r2SCAN run on monoclinic RbUO6As [C2/c, #15] finished: zz component of the Rb electric-field-gradient tensor in its principal axis system = -4.08 ×10²¹ V/m², ηQ(Rb) = 0.28, absolute value of the nuclear quadrupole coupling constant of rubidium = 13.2 MHz, Rb NQR frequency ν_NQR (highest line) = 6.67 MHz, zz component of the U electric-field-gradient tensor in its principal axis system = 86.1 ×10²¹ V/m², ηQ(U) = 0.20
r2SCAN+U run on orthorhombic FeNa5O4 [Pbca, #61] finished: zz component of the Fe electric-field-gradient tensor in its principal axis system = 1.59 ×10²¹ V/m², ηQ(Fe) = 1
r2SCAN run on rhombohedral Pt2Pd2Ru [R-3m, #166] finished: zz component of the Ru electric-field-gradient tensor in its principal axis system = 2.04 ×10²¹ V/m², ηQ(Ru) = 0.00, absolute value of the nuclear quadrupole coupling constant of ruthenium = 22.7 MHz, Ru NQR frequency ν_NQR (highest line) = 6.80 MHz, zz component of the Pd electric-field-gradient tensor in its principal axis system = 0.70 ×10²¹ V/m², ηQ(Pd) = 0.00
r2SCAN run on La6Sn3O2 [I4/mmm] finished: zz component of the O electric-field-gradient tensor in its principal axis system = -0.36 ×10²¹ V/m², ηQ(O) = 0.00, absolute value of the nuclear quadrupole coupling constant of oxygen = 0.226 MHz, O NQR frequency ν_NQR (highest line) = 0.068 MHz